Ge3As2 (R-3m) by optB86b-vdW => net magnetic moment μ 0.00 Bohr magnetons per atom
Y3Pd12Cu (No. 123) by r2SCAN => E_form -0.66 eV/atom
Ga5As3S3 (No. 25), As on the Ga site, Wyckoff site 1a, x = 0, y = 0, z = 0 by HSE06 (remark: further charges may be stable) => charge-state transition level (2+/+) referenced to the VBM 0.56 eV, charge-state transition level (2+/+) under the CBM 1.15 eV, charge-state transition level (+/0) referenced to the VBM 1.02 eV, charge-state transition level (+/0) under the CBM 0.69 eV
Sc8FeGa3 (No. 186) by r2SCAN => volume magnetization μ0M 0.024 T, spin polarisation at the Fermi level -29 %
hexagonal TaS2(0001)/cubic La(111), lattice match 2 by r²SCAN+rVV10 => work of separation 2.75 J/m2, minimum atom–atom distance between film and substrate 2.74 Å, work function difference (TaS2 minus La) 2.68 eV
Ba3MgSn3 (No. 12) by r2SCAN => electric field gradient Vzz at Mg 0.46 ×10²¹ V/m², ηQ(Mg) 0.59, absolute value of eQV_zz/h at the magnesium nucleus 2.19 MHz, highest NQR transition frequency for Mg 0.620 MHz
Sr2In2O5 (No. 12), native O interstitial by r²SCAN with HSE06 band edges => charge-state transition level (+/0) referenced to the VBM 0.64 eV, charge-state transition level (+/0) under the CBM 2.39 eV, charge-state transition level (0/−) referenced to the VBM 2.08 eV, charge-state transition level (0/−) under the CBM 0.96 eV, charge-state transition level (−/2−) referenced to the VBM 2.25 eV, charge-state transition level (−/2−) under the CBM 0.78 eV
Sc6Ru7Al16 (No. 225) by r²SCAN+rVV10 => density 5.04 g/cc, decomposition energy (negative if stable) 15 meV per atom, cohesive energy per atom 5.25 eV/atom, DOS(EF) 0.58 per eV per atom
La3InTe2 (Immm) by r²SCAN+rVV10 => B0 54 GPa
Ce2Rh3Si5 (No. 72) by r2SCAN => shear elastic modulus 70.8 GPa, elastic modulus 182 GPa, Poisson coefficient 0.28, density 7.16 g/cc, K 139 GPa, universal anisotropy index A^U 0.33
α-Bi2O2(SeO3), F dopant on an O site, Wyck. 4a, frac. coords. 0 0 0.25, most defect-favoring growth limit by r²SCAN+rVV10 with HSE06 band edges (remark: further charges may be stable) => energy of defect formation with the Fermi level at the gap centre 0.17 eV
Pt2CuZn (No. 47) by PBEsol => DOS within ~0.2 eV of EF 0.357 states/eV per atom, Fermi-surface average of vF 7.149 10⁵ m/s, shear modulus (VRH average) 69.54 GPa, Young's modulus E in the Hill approximation 188.2 GPa, ΔE (vs. I4/mmm phase) 7.03 meV per atom, Poisson's ratio (Voigt–Reuss–Hill average) 0.354